formula & symmetry & system & method & remark & result \\
\hline
tetragonal MgZr$_{2}$Au & P4mm, tetragonal & - & r2SCAN meta-GGA & - & K$_{0}$ 84 GPa \\
monoclinic BaAgAuSiSe$_{4}$ & C2, monoclinic & - & PET-OMat-S (machine-learned potential) & - & V/N 28.0 A^3/atom \\
orthorhombic Sr$_{2}$YAlTe$_{5}$ & Cmc2$_{1}$, orthorhombic & Y on the Sr site, 4a site (0, 0.12, 0.36), most favorable growth conditions for the defect & r²SCAN+rVV10 with HSE06 band edges & further charges may be stable & formation energy at the VBM for charge state +1 -0.77 eV; formation energy at the VBM for charge state 0 0.97 eV \\
langasite-type La$_{3}$Ga$_{5}$HfO$_{14}$ & - & n-type carriers & r²SCAN + spin-orbit coupling & - & Seebeck coefficient α for a doping density of 1e+18/cm³ at 600 K -478 μV/K; Seebeck coefficient α for a doping density of 1e+19/cm³ at 600 K -283 μV/K; Seebeck coefficient α for a doping density of 1e+20/cm³ at 600 K -114 μV/K \\
hexagonal WRu$_{3}$ & P6$_{3}$/mmc, hexagonal & - & r2SCAN meta-GGA & - & interband part of Im ε(ω) at a photon energy of 3 eV 40; interband part of Im ε(ω) at a photon energy of 5 eV 12 \\
NaSbTe2 & P4mm & - & PET-OMat-S+D3(BJ) (machine-learned potential) & - & minimum optical phonon frequency ω$_{min}$ at the Γ point (imaginary modes negative) -44.73 1/cm \\
rhombohedral LaGaF$_{6}$ & R$\bar{3}$m, rhombohedral & - & r2SCAN meta-GGA & has imaginary modes & minimum phonon frequency (negative if imaginary) -71 1/cm; high-frequency edge of the phonon DOS 609 1/cm \\
SrFe(PO4)F2 & P21/c & - & r²SCAN+U & - & F a-axis RMS displacement at 298 K 0.106 Å; RMS atomic displacement (F, b axis, 298 K) 0.097 Å; 298 K rms displacement ⟨u_c²⟩^(1/2) of fluorine atoms 0.093 Å \\
monoclinic Sr$_{3}$IrAu & C2/m, monoclinic & - & r2SCAN meta-GGA & - & number of electrons in occupied 5d states per Ir atom 8.4; occupied Ir 5d band center relative to the Fermi level -2.70 eV; number of electrons in occupied 5d states per Au atom 9.9; occupied Au 5d band center relative to the Fermi level -4.55 eV \\
orthorhombic SrCa$_{2}$Ag$_{4}$ & Immm, orthorhombic & - & r2SCAN meta-GGA & - & K$_{0}$ 40 GPa \\
monoclinic ordered In$_{0.5}$Ga$_{0.5}$B$_{2}$N$_{3}$ & Cm, monoclinic & - & DFT (PBEsol) & - & formation enthalpy -0.63 eV/atom \\
CsPbBr$_{3}$(010) (Pnma) grown on NaBr(100) (Fm$\bar{3}$m) & - & - & r²SCAN+rVV10 & - & work of separation W$_{sep}$ 0.379 J m⁻²; shortest distance across the interface 2.96 Å; interface dipole (ID) 0.146 eV \\
InGeTe3 & R-3 & at 600 K & r²SCAN+rVV10 & - & ω at 50% κ$_{ph}$ accumulation 30 1/cm; ω at 90% κ$_{ph}$ accumulation 57 1/cm \\
orthorhombic BaAsF$_{5}$ & Pbcm, orthorhombic & - & HSE06 hybrid DFT & - & calculated minimum direct band gap 6.75 eV; calculated E$_{g}$ (with SOC) 6.73 eV \\
orthorhombic barium tetratitanate & Pmmn, orthorhombic & - & r2SCAN meta-GGA & - & gravimetric heat capacity (T = 300 K) 0.568 J/(g K) \\
RhSnS & P21/c & - & HSE06 hybrid DFT & - & calculated bandgap 0.57 eV \\
Ta2RhH2 & I4/mmm & - & DFT (PBEsol) & - & K$_{0}$ 242 GPa \\
cubic LaMgRh$_{4}$ & F$\bar{4}$3m, cubic & - & r2SCAN meta-GGA & - & DOS at the Fermi level 0.80 per eV per atom \\
tetragonal AgMn$_{2}$InTe$_{4}$ & I$\bar{4}$2m, tetragonal & - & r2SCAN meta-GGA & - & antiferromagnetic-to-paramagnetic transition temperature 130 K; magnetic ordering temperature in the mean-field approximation 201 K; Weiss constant θ -236 K; magnon bandwidth 22 meV; largest spin-wave velocity 11 km s⁻¹; slowest spin-wave velocity v$_{sw}$ 6.0 km s⁻¹ \\
cubic YbPtSb(111) slab & F$\bar{4}$3m, cubic & terminated by Sb over Pt and, on the other side, terminated by Yb over Pt & r2SCAN meta-GGA & - & average surface energy 1.20 J m⁻²; average of the principal surface stresses (mean of both faces, tension positive) 0.2 N/m \\
orthorhombic ordered Hf$_{0.5}$Ti$_{0.5}$WO$_{4}$(001) slab & Immm, orthorhombic & d$_{slab}$ = 6.9 Å & DFT (PBEsol) & - & WF 5.23 eV \\
orthorhombic KY$_{2}$CuS$_{4}$ & Cmcm, orthorhombic & calculated at 600 K & r2SCAN meta-GGA & - & intragranular κ$_{lat}$ along the a axis (grain size 100 nm) 1.8 W/mK; intragrain lattice thermal conductivity along b for a grain size of 100 nm 0.89 W/mK; c-axis κ$_{ph}$ within one 100 nm crystallite 1.1 W/mK \\
Ta2Nb3V & R-3m & - & HSE06 hybrid DFT & - & formation enthalpy 0.02 eV/atom \\
Na2FeInO4 & P2/m & - & r²SCAN+U & - & conduction-band effective mass 2.50 m_0 \\